1. trigonal In4Al2N3Sb3 (No. 156): DFT (PBEsol) cell volume V (Z = 1) 266.4 Å³
2. orthorhombic Hf4CN (No. 65): DFT (PBE) unit-cell volume (Z = 2) 191.9 Å³
3. trigonal GaAlN2 (No. 156): MACE-MPA-0 (machine-learned potential) volume of the unit cell 89.50 Å³, number of formula units Z 2, volume per atom 11.19 Å³
4. monoclinic CuAlBr4 (No. 12): PBE+D3(BJ) conventional cell volume (12 atoms) 293.1 Å³
5. monoclinic CuFe2CrS5 (No. 11): r2SCAN meta-GGA cell volume (Z = 2) 339.7 Å³
6. antifluorite K2Se: r2SCAN meta-GGA cell volume (12 atoms) 453.7 Å³
7. BiVO4 (Ama2): r2SCAN meta-GGA cell volume V 428.4 Å³, number of atoms in the cell 24, volume per atom 17.85 Å³
8. orthorhombic In3GaAs3Bi (No. 38): PET-OMat-S (machine-learned potential) unit-cell volume (Z = 2) 491.4 Å³
9. CaCuN (P42/mmc): PET-MAD-S 1.6 (machine-learned potential) volume of the unit cell 91.28 Å³, number of atoms in the cell 6
10. tetragonal BaMnGe (No. 129): MACE-MPA-0 (machine-learned potential) (remark: doubtful: it relaxed to a cell whose proportions differ from the given one's by over 8%) unit-cell volume 178.7 Å³, number of atoms in the cell 6
11. tetragonal CaSnO2S (No. 123): DFT (PBE) cell volume V (5 atoms) 85.27 Å³, volume per atom 17.05 Å³
12. TmTe5 (Cmcm): vdW-DF-cx cell volume V 812.9 Å³, number of formula units Z 4, volume per atom 33.87 Å³
13. B2 RuZr (Pm-3m): DFT (PBEsol) unit-cell volume (Z = 1) 33.79 Å³, volume per atom 16.90 Å³
14. Ga3AsTe2Br2 (P3m1): r²SCAN+rVV10 unit cell volume 471.4 Å³, number of atoms in the cell 16
15. γ′-NbCo3: MS1 volume of the unit cell (4 atoms) 46.38 Å³
16. orthorhombic W3TaMo2Al2 (No. 25): HSE06 hybrid DFT unit cell volume 123.6 Å³, number of formula units Z 1